First-principles data

rhombohedral RhPt8Ga6 in R-3, No. 148 | r2SCAN meta-GGA | principal EFG component Vzz at the Rh site -2.06 ×10²¹ V/m² | EFG asymmetry (Rh) 0.00 | principal EFG component Vzz at the Ga site 2.06 ×10²¹ V/m² | EFG asymmetry (Ga) 0.34 | modulus of the gallium nuclear quadrupole coupling e²Qq/h 8.52 MHz | maximum gallium nuclear quadrupole resonance (NQR) frequency 4.34 MHz
cubic La3Ag3Bi4 in I-43d, No. 220 | r2SCAN+rVV10 | principal EFG component Vzz at the Bi site -37.0 ×10²¹ V/m² | EFG asymmetry (Bi) 0.00 | modulus of the bismuth nuclear quadrupole coupling e²Qq/h 377 MHz | maximum bismuth nuclear quadrupole resonance (NQR) frequency 62.9 MHz
monoclinic KBa2P5O15 in Pc, No. 7 | r2SCAN meta-GGA | principal EFG component Vzz at the K site 1.44 ×10²¹ V/m² | EFG asymmetry (K) 0.76 | modulus of the potassium nuclear quadrupole coupling e²Qq/h 2.09 MHz | maximum potassium nuclear quadrupole resonance (NQR) frequency 1.14 MHz
tetragonal SrMn2AsP in I4mm, No. 107 | r2SCAN meta-GGA | principal EFG component Vzz at the Sr site -0.93 ×10²¹ V/m² | EFG asymmetry (Sr) 0.00 | modulus of the strontium nuclear quadrupole coupling e²Qq/h 6.88 MHz | maximum strontium nuclear quadrupole resonance (NQR) frequency 1.15 MHz | principal EFG component Vzz at the Mn site 2.74 ×10²¹ V/m² | EFG asymmetry (Mn) 0.58
trigonal Cs2NaNiCl6 in P-3m1, No. 164 | r2SCAN+U+rVV10 | principal EFG component Vzz at the Cs site 5.30 ×10²¹ V/m² | EFG asymmetry (Cs) 0.00 | modulus of the cesium nuclear quadrupole coupling e²Qq/h 0.440 MHz | maximum cesium nuclear quadrupole resonance (NQR) frequency 0.094 MHz | principal EFG component Vzz at the Na site -0.46 ×10²¹ V/m² | EFG asymmetry (Na) 0.00
Ag2HfF6 in P21/c | r2SCAN meta-GGA | principal EFG component Vzz at the Ag site 3.29 ×10²¹ V/m² | EFG asymmetry (Ag) 0.70 | principal EFG component Vzz at the Hf site 7.68 ×10²¹ V/m² | EFG asymmetry (Hf) 0.36 | modulus of the hafnium nuclear quadrupole coupling e²Qq/h 626 MHz | maximum hafnium nuclear quadrupole resonance (NQR) frequency 132 MHz
tetragonal InSn2Bi in P4/mmm, No. 123 | r2SCAN+rVV10 | principal EFG component Vzz at the In site -0.60 ×10²¹ V/m² | EFG asymmetry (In) 0.00 | modulus of the indium nuclear quadrupole coupling e²Qq/h 11.1 MHz | maximum indium nuclear quadrupole resonance (NQR) frequency 1.85 MHz | principal EFG component Vzz at the Sn site -2.27 ×10²¹ V/m² | EFG asymmetry (Sn) 0.90
monoclinic Ba2AlAmO5 in P21, No. 4 | r2SCAN meta-GGA | principal EFG component Vzz at the Al site -1.05 ×10²¹ V/m² | EFG asymmetry (Al) 0.63 | modulus of the aluminum nuclear quadrupole coupling e²Qq/h 3.74 MHz | maximum aluminum nuclear quadrupole resonance (NQR) frequency 1.05 MHz
rhombohedral NiTi3Te6 in R-3, No. 148 | r2SCAN meta-GGA | principal EFG component Vzz at the Ni site -0.52 ×10²¹ V/m² | EFG asymmetry (Ni) 0.00 | modulus of the nickel nuclear quadrupole coupling e²Qq/h 2.03 MHz | maximum nickel nuclear quadrupole resonance (NQR) frequency 1.01 MHz | principal EFG component Vzz at the Te site 11.5 ×10²¹ V/m² | EFG asymmetry (Te) 0.23
tetragonal MoNi4Pt3 in I4/mmm, No. 139 | r2SCAN meta-GGA | principal EFG component Vzz at the Mo site 4.56 ×10²¹ V/m² | EFG asymmetry (Mo) 0.00 | modulus of the molybdenum nuclear quadrupole coupling e²Qq/h 2.43 MHz | maximum molybdenum nuclear quadrupole resonance (NQR) frequency 0.728 MHz | principal EFG component Vzz at the Ni site 1.08 ×10²¹ V/m²
hexagonal HfCu2Zn3 in P63/mmc, No. 194 | r2SCAN meta-GGA | principal EFG component Vzz at the Hf site -12.1 ×10²¹ V/m² | EFG asymmetry (Hf) 0.00 | modulus of the hafnium nuclear quadrupole coupling e²Qq/h 984 MHz | maximum hafnium nuclear quadrupole resonance (NQR) frequency 211 MHz | principal EFG component Vzz at the Cu site -0.49 ×10²¹ V/m² | EFG asymmetry (Cu) 0.00
ZnNiCr4S8 in F-43m | r2SCAN meta-GGA | principal EFG component Vzz at the Zn site -0.023 ×10²¹ V/m² | EFG asymmetry (Zn) 0.00 | modulus of the zinc nuclear quadrupole coupling e²Qq/h 0.067 MHz | maximum zinc nuclear quadrupole resonance (NQR) frequency 0.020 MHz | principal EFG component Vzz at the Ni site -6.63 ×10²¹ V/m² | EFG asymmetry (Ni) 0.00
tetragonal V5Ge2B in I4/mcm, No. 140 | r2SCAN meta-GGA | principal EFG component Vzz at the Ge site 7.61 ×10²¹ V/m² | EFG asymmetry (Ge) 0.10 | modulus of the germanium nuclear quadrupole coupling e²Qq/h 36.1 MHz | maximum germanium nuclear quadrupole resonance (NQR) frequency 6.01 MHz | principal EFG component Vzz at the B site 1.15 ×10²¹ V/m² | EFG asymmetry (B) 0.00
trigonal Ga2SnF8 in P-3m1, No. 164 | r2SCAN meta-GGA | principal EFG component Vzz at the Ga site 4.08 ×10²¹ V/m² | EFG asymmetry (Ga) 0.00 | modulus of the gallium nuclear quadrupole coupling e²Qq/h 16.9 MHz | maximum gallium nuclear quadrupole resonance (NQR) frequency 8.44 MHz | principal EFG component Vzz at the Sn site 7.86 ×10²¹ V/m² | EFG asymmetry (Sn) 0.00
tetragonal Y5Ga2Bi in I4/mcm, No. 140 | r2SCAN meta-GGA | principal EFG component Vzz at the Ga site -4.47 ×10²¹ V/m² | EFG asymmetry (Ga) 0.07 | modulus of the gallium nuclear quadrupole coupling e²Qq/h 18.5 MHz | maximum gallium nuclear quadrupole resonance (NQR) frequency 9.25 MHz | principal EFG component Vzz at the Bi site -11.4 ×10²¹ V/m² | EFG asymmetry (Bi) 0.00
trigonal LiYCdCl6 in P-31c, No. 163 | r2SCAN+rVV10 | principal EFG component Vzz at the Cd site 0.64 ×10²¹ V/m² | EFG asymmetry (Cd) 0.00 | principal EFG component Vzz at the Cl site -7.38 ×10²¹ V/m² | EFG asymmetry (Cl) 0.62 | modulus of the chlorine nuclear quadrupole coupling e²Qq/h 14.6 MHz | maximum chlorine nuclear quadrupole resonance (NQR) frequency 7.74 MHz